HfFeNO (R3m); MACE-MPA-0 (machine-learned potential); unit cell volume (hexagonal axes) 141.6 Å³; number of atoms in the cell 12
Ti2RuZn (P4/mmm); vdW-DF3-opt1; volume of the unit cell (Z = 1) 58.26 Å³
Zn2TeI2 (I-4m2); r2SCAN+rVV10; conventional cell volume (10 atoms) 330.4 Å³; volume per atom 33.04 Å³
BeZn2S3 (Imm2); r2SCAN; unit cell volume (12 atoms) 212.6 Å³
orpiment (diarsenic trisulfide); BEEF-vdW; conventional cell volume 578.6 Å³; number of formula units Z 4
Cd4HgSe5 (P3m1); CHGNet 0.3.0 (machine-learned potential); volume of the unit cell 602.7 Å³; number of formula units Z 2
Ni2Au2In (P4/mbm); r2SCAN; cell volume (10 atoms) 156.7 Å³
YNiBi2 (P4/nmm); r2SCAN; unit-cell volume (Z = 2) 192.5 Å³